Task: estimate the r²SCAN result for Pb3Sr9N2 [P-3m1, no. 164].
Answer: cell volume (14 atoms) 444.9 Å³ and volume per atom 31.78 Å³

Q: What does r2SCAN+rVV10 give for indium monoselenide [P3m1, no. 156]?
A: The cell volume is 122.4 Å³, the number of atoms in the cell is 4 and the volume per atom is 30.59 Å³.

Task: estimate the HSE06+D3 result for Se2O [C2, no. 5].
Answer: cell volume 132.6 Å³ and number of formula units Z 2

Q: What does GFN1-xTB (tight binding) give for Chevrel-phase Mo3Se4?
A: The cell volume (hexagonal axes, Z = 6) is 961.4 Å³ and the volume per atom is 22.89 Å³.

Task: estimate the MACE-MPA-0 (machine-learned potential) result for FeSb [P63/mmc].
Answer: cell volume 70.74 Å³ and number of formula units Z 2

Q: What does HSE06 give for Ta2Nb2Ir [Fmmm]?
A: The cell volume is 341.2 Å³ and the number of atoms in the cell is 20.

Q: What does PBE give for SnAg6Sb [Pmm2, no. 25]?
A: The cell volume (Z = 1) is 160.2 Å³.

Q: What does B3LYP give for Cu3CaSi3GeO12 [R-3, no. 148]?
A: The cell volume (hexagonal axes, Z = 3) is 527.8 Å³ and the volume per atom is 8.797 Å³.

Q: What does r2SCAN+D4 give for tetragonal bismuth oxide iodide?
A: The cell volume (Z = 2) is 149.3 Å³ and the volume per atom is 24.88 Å³.

Task: estimate the r2SCAN+rVV10 result for Ti6SiC2F6 [P-31m, no. 162].
Answer: cell volume 181.0 Å³ and number of formula units Z 1

Q: What does r2SCAN+rVV10 give for AgCrSe2 [R3m]?
A: The cell volume (hexagonal axes, 12 atoms) is 250.0 Å³ and the volume per atom is 20.83 Å³.

Q: What does r²SCAN give for Co11Er3B4 [P6/mmm, no. 191]?
A: The cell volume (18 atoms) is 208.6 Å³ and the volume per atom is 11.59 Å³.